First-principles data

PET-MAD-S 1.6 (machine-learned potential) predicts that CuScSi (space group P6₃/mmc) has a cell volume of 94.79 Å³ and a number of formula units Z of 2.
rigid-ion Morse (force field) predicts that TiSiO₄ (space group Pmma) has a unit-cell volume (12 atoms) of 239.8 Å³.
PET-MAD-S 1.6 (machine-learned potential) gives GaInNAs (space group Pm) a conventional cell volume of 225.8 Å³ and a number of formula units Z of 3.
optB86b-vdW gives Ba2SnRuO6 (space group Fm-3m) a unit-cell volume of 550.1 Å³, a number of formula units Z of 4 and a volume per atom of 13.75 Å³.
MS2 predicts that LaB6 (space group Pm-3m) has a conventional cell volume of 70.63 Å³ and a number of atoms in the cell of 7.
r²SCAN+D3(BJ) predicts that CaAg₄As₂ (space group R3̄m) has a volume of the unit cell (hexagonal axes, 21 atoms) of 405.8 Å³.
hybrid DFT (HSE06) gives Au₃W (space group P6₃/mmc) a unit cell volume (Z = 2) of 135.3 Å³.
MACE-MPA-0 (machine-learned potential) predicts that Zr₆ON (space group P312) has a conventional cell volume (Z = 2) of 291.2 Å³.
DFT (PBEsol) predicts that Y5CoAu4 (space group P4/mmm) has a unit cell volume (Z = 1) of 215.3 Å³ and a volume per atom of 21.53 Å³.
CHGNet 0.3.0 (machine-learned potential) predicts that cubic CsGeCl3 (space group Pm-3m) has a volume of the unit cell (Z = 1) of 153.5 Å³.
SG4 predicts that ZnAuRuZr (space group Pmmm) has a conventional cell volume of 63.80 Å³, a number of atoms in the cell of 4 and a volume per atom of 15.95 Å³.
PET-MAD-S 1.6 (machine-learned potential) gives Hg₃MgS₂Se₂ (space group R3m) a cell volume V (hexagonal axes, 24 atoms) of 523.7 Å³ and a volume per atom of 21.82 Å³.